Na3EuF6 (R-3, #148) by r2SCAN meta-GGA → mean Bader basin volume V_Bader of Na 8.2 Å3, mean Bader basin volume V_Bader of Eu 15.8 Å3, mean Bader basin volume V_Bader of F 18.1 Å3